Simulation summary

Calculations on La₂BeAs₂Te in P-6m2 with DFT-PBE yield a volume of the unit cell (6 atoms) of 204.9 Å³.